Simulation summary

Within r²SCAN, monoclinic Mg₅AsP₇ [Cm] is found to have a calculated band gap of 0.7 eV.
Within r²SCAN, hexagonal Mn₂Ni₃Si [P6₃/mmc] is found to have a width of hyperbolic range of 0.00 eV and a mean interband ε2 from 800 to 2500 nm of 46.
Within HSE06, a chlorine-for-oxygen substitution in trigonal CaAs₂O₆ [P-31m] is found to have a transition level above valence band (+1/0) of 4.62 eV, a transition level below conduction band (+1/0) of 1.09 eV, a transition level above valence band (0/-1) of 4.63 eV and a transition level below conduction band (0/-1) of 1.08 eV.
the hexagonal Al₅C₃N (10-12) surface [P6₃/mmc] (outermost layer half a plane of Al, subsurface Al, half a plane of N, C, half a plane of Al and Al) was studied in r²SCAN, where its tensile surface stress averaged over directions equals -0.2 N/m.
Within r2SCAN with HSE06 band edges, O vacancy in Ga2Al2As2O9 [Pbam] (site 2c at 0 0.5 0) is found to have a unpaired electrons (charge +2) of 0.00, a unpaired electrons (charge 0) of 0.00, a unpaired electrons (charge -1) of 1 and a unpaired electrons (charge -2) of 0.00.
Within r²SCAN, the (103) surface of Ca4P2O [I4/mmm] (ending in half a plane of Ca over P) is found to have a surface energy of 0.9 J/m2.
Within r²SCAN, hexagonal Ca₂Cu₃Ga [P6₃/mmc] is found to have a unscreened plasma energy of free electrons of 3.59 eV, a least unscreened plasma energy over polarisations of 3.10 eV, a lowest plasmon of 11.83 eV, a plasmonic quality −ε1/ε2 at 633 nm of 0.16, a sunlight absorbed by an opaque piece of 34 % and a daylight through a 10 nm film of 30 %.
Within HSEsol, hexagonal KBeAs [P-6m2] (constrained to the KBeP lattice) is found to have a lowest optical phonon at the zone centre (negative if imaginary) of 119.0 cm⁻¹.